At the r2SCAN level, orthorhombic intermetallic LaNi4Rh (space group Cmmm, orthorhombic) shows a total magnetic moment of 2.22 μB/formula unit.
According to r²SCAN+rVV10, monoclinic NpBrCl2 (space group Cc, monoclinic) has a total magnetic moment of 4.0 μB/formula unit.
At the r2SCAN level, rhombohedral intermetallic WMo2Co (space group R-3m, rhombohedral) (remark: another spin order may be lower) shows a total magnetic moment of 1.55 μB/formula unit.
According to optB86b-vdW, BSCl (space group Pnma) has a total magnetic moment of 0.00 μB/formula unit.
According to PBEsol, orthorhombic CeThPoO6 (space group Imm2, orthorhombic) has a total magnetic moment of 0.00 μB/formula unit.
At the r2SCAN level, hexagonal BaGeTeO6 (space group P-6c2, hexagonal) shows a total magnetic moment of 0.00 μB/formula unit.
According to HSE06, cubic Ti3Si (titanium silicide) (space group Fm-3m, cubic) (remark: another spin order may be lower) has a total magnetic moment of 1.89 μB/formula unit.
At the r2SCAN level, AlSbO4 (space group C2/m) shows a total magnetic moment of 0.00 μB/formula unit.
According to r²SCAN+U, monoclinic Cu2UO2(AsO4)2 (space group C2/m, monoclinic) has a total magnetic moment of 0.00 μB/formula unit.
At the r²SCAN+rVV10 level, orthorhombic Cs2TlTaS4 (cesium thallium tantalum sulfide) (space group Cmc21, orthorhombic) shows a total magnetic moment of 0.00 μB/formula unit.
At the PBE+U level, monoclinic Li6TiFe5O12 (lithium titanium iron oxide) (space group C2, monoclinic) (remark: another spin order may be lower) shows a total magnetic moment of 6.0 μB/formula unit.
According to r2SCAN, hexagonal ErNi3Si2 (erbium nickel silicide) (space group P6/mmm, hexagonal) (remark: another spin order may be lower) has a total magnetic moment of 3.31 μB/formula unit.
At the PBE0 level, tetragonal SrFe2As2 (strontium iron arsenide) (space group I4/mmm, tetragonal) (remark: in its own antiferromagnetic order) shows a total magnetic moment of 0.00 μB/formula unit.
At the r2SCAN level, tetragonal MgPdF4 (magnesium palladium fluoride) (space group I-4, tetragonal) shows a total magnetic moment of 0.00 μB/formula unit.
At the PBEsol level, AgCd4O4 (space group I4/m) shows a total magnetic moment of 0.00 μB/formula unit.
At the r2SCAN level, monoclinic Li3GaAl2O6 (lithium gallium aluminum oxide) (space group C2/m, monoclinic) shows a total magnetic moment of 0.00 μB/formula unit.
According to WC, L12 Pd3Fe (space group Pm-3m) has a total magnetic moment of 4.29 μB/formula unit.
At the PBE+D3 level, ilmenite-type manganese(II) titanate (remark: D3 may have made this false; in its own antiferromagnetic order) shows a total magnetic moment of 0.00 μB/formula unit.
According to r2SCAN, tetragonal intermetallic ZrGa (space group I41/amd, tetragonal) has a total magnetic moment of 0.00 μB/formula unit.
According to r²SCAN0, orthorhombic Sr23MgHf4O32 (strontium magnesium hafnium oxide) (space group Amm2, orthorhombic) has a total magnetic moment of 0.00 μB/formula unit.
At the r2SCAN level, rhombohedral Ti4Ta2Sn3C4 (titanium tantalum tin carbide) (space group R3m, rhombohedral) shows a total magnetic moment of 0.00 μB/formula unit.
At the r2SCAN level, tetragonal S4N2 (tetrasulphur dinitride) (space group P42nm, tetragonal) shows a total magnetic moment of 0.00 μB/formula unit.
According to r2SCAN, rhombohedral Fe2Ni3Si (iron nickel silicide) (space group R-3m, rhombohedral) has a total magnetic moment of 7.4 μB/formula unit.
At the TASK level, TiCr2S6 (space group C2/m) (remark: another spin order may be lower) shows a total magnetic moment of 4.29 μB/formula unit.
At the r2SCAN level, tetragonal intermetallic Ti2PtGa (space group P4/mmm, tetragonal) shows a total magnetic moment of 0.00 μB/formula unit.
According to HSE06, monoclinic Ni2InAlO5 (nickel indium aluminum oxide) (space group P21, monoclinic) (remark: the magnetic order is undecided) has a total magnetic moment of 0.50 μB/formula unit.
According to HSE06, monoclinic MgV2Te4 (magnesium vanadium telluride) (space group C2/m, monoclinic) (remark: another spin order may be lower) has a total magnetic moment of 4.00 μB/formula unit.
According to r2SCAN, orthorhombic CoHf6N4 (cobalt hafnium nitride) (space group Cmcm, orthorhombic) has a total magnetic moment of 0.00 μB/formula unit.
At the r2SCAN level, rhombohedral intermetallic Ta3V3Sn2 (space group R32, rhombohedral) shows a total magnetic moment of 0.00 μB/formula unit.
According to PBE, trigonal V2STe2 (space group P3m1, trigonal) has a total magnetic moment of 0.00 μB/formula unit.
According to r2SCAN, tetragonal Nb4NiSn2Si (niobium nickel tin silicide) (space group I4/mcm, tetragonal) (remark: the magnetic order is undecided) has a total magnetic moment of 0.28 μB/formula unit.
According to vdW-DF-C09, triclinic H12CuPbN2O6 (space group P-1, triclinic) (remark: another spin order may be lower) has a total magnetic moment of 1.00 μB/formula unit.